r2SCAN run on VSiO4 [Cmcm] finished: unit cell volume = 254.4 Å³, number of formula units Z = 4
r2SCAN run on magnesium hafnate [Pnma] finished: conventional cell volume = 225.4 Å³, number of formula units Z = 4
r2SCAN+rVV10 run on Y3Pd [Pnma] finished: unit cell volume (16 atoms) = 445.9 Å³, volume per atom = 27.87 Å³
PBEsol run on ordered Hf0.5Ti0.5N [P4/mmm] finished: volume of the unit cell = 41.78 Å³, number of atoms in the cell = 4, volume per atom = 10.45 Å³